At the r²SCAN with HSE06 band edges level, substitutional aluminum on the silicon site ($\mathrm{Al_{Si}}$) in monoclinic La$_{2}$SiO$_{5}$ (remark: further charges may be stable) shows a unpaired electrons (charge 0) of 1 and a unpaired electrons (charge -1) of 0.00.
According to PBEsol, TlInBr2Cl (P1) has a volume of 33.8 Å³/atom.
At the r2SCAN level, CoTa (Pnma, no. 62) shows a states at the Fermi level of 0.34 per eV per atom.
At the r2SCAN level, Al$_{3}$Cu$_{2}$PdZrHf$_{2}$ (Amm2, no. 38) shows an elastic constant (C44) of 73.8 GPa, an elastic constant (C55) of 107 GPa and an elastic constant (C66) of 105 GPa.
According to HSE06, AlCd$_{2}$AgSe$_{4}$ (Cm, no. 8) (uniaxially strained by +1.5% along [100]) has a volume of 27.1 Å³/atom.
According to PBEsol, InZrSe (P4/nmm, no. 129) has a lowest optical phonon at the zone centre (negative if imaginary) of 48.18 cm⁻¹.
According to r²SCAN with spin–orbit coupling, hole transport in Ca$_{2}$SeS (P4/nmm, no. 129) has a Seebeck coefficient at 900 K (doping 1e+18 per cm³) of 640 μV/K, a Seebeck coefficient at 900 K (doping 1e+19 per cm³) of 442 μV/K, a Seebeck coefficient at 900 K (doping 1e+20 per cm³) of 252 μV/K and a Seebeck coefficient at 900 K (doping 1e+21 per cm³) of 102 μV/K.
At the r²SCAN shifted to the HSE06 gap level, cubic ScKRb$_{2}$F$_{6}$ shows an onset of direct absorption at 10 per μm of 9.44 eV, a direct absorption at 589 nm of 0.00 per μm and an efficiency of an ideal solar cell 0.5 μm thick by direct absorption of 0.0 %.
According to r2SCAN, KH$_{2}$PO$_{3}$S (Cm, no. 8) has a field gradient Vzz (K) of 1.33 ×10²¹ V/m², a field gradient's asymmetry (K) of 0.64, a quadrupole coupling size (K) of 1.94 MHz, a highest NQR line (K) of 1.03 MHz, a field gradient Vzz (H) of 2.21 ×10²¹ V/m² and a field gradient's asymmetry (H) of 0.11.
According to r2SCAN, AuAg$_{3}$La$_{4}$ (P4/mmm, no. 123) has a unscreened plasma energy of free electrons of 4.85 eV, a least unscreened plasma energy over polarisations of 4.48 eV, a lowest plasmon of 10.53 eV, a plasmonic quality −ε1/ε2 at 633 nm of 0.18, a sunlight absorbed by an opaque piece of 41 % and a daylight through a 10 nm film of 32 %.
According to r2SCAN, ZnGaPS (R3m) (at 600 K) has a lattice thermal conductivity (a) of 13 W/(m K), a lattice thermal conductivity (b) of 13 W/(m K) and a lattice thermal conductivity (c) of 14 W/(m K).
At the r2SCAN level, LiLa2IrO6 (P21/c) shows a quadrupole coupling size (La) of 49.6 MHz and a highest NQR line (La) of 10.4 MHz.
According to r2SCAN, Cd$_{2}$SeTe (001) with a Cr overlayer has an interface energy of 1.61 J/m².
At the HSE06 level, Na2CdCoO4 (I-4) shows a calculated band gap of 2.50 eV.
At the r²SCAN+rVV10 level, the 119Sn Mössbauer spectrum of SnY$_{2}$Sb (Cmcm, no. 63) shows an isomer shift against CaSnO3 or SnO2 (Sn) of 1.91 mm/s, a quadrupole splitting (Sn) of 1.38 mm/s, a field gradient Vzz (Sn) of -16.0 ×10²¹ V/m² and a field gradient's asymmetry (Sn) of 0.52.
At the r2SCAN level, MnNb2N3 (Cmcm) shows a net magnetic moment of 0.00 μB/atom.